PtSnS in #29 by r²SCAN => powder d_eff 45.3 pm/V, maximum SHG coefficient d for parallel pump and harmonic polarizations 108 pm/V, Miller's delta 0.011 pm/V